| crystal | space group | theory | shifted charge neutrality level (CNL) above the VBM [eV] |
|---|---|---|---|
| Cd$_{5}$SeS$_{4}$ | I$\bar{4}$ | derived from HSE06 and from an estimate of the branch point (r2SCAN) | 1.722 |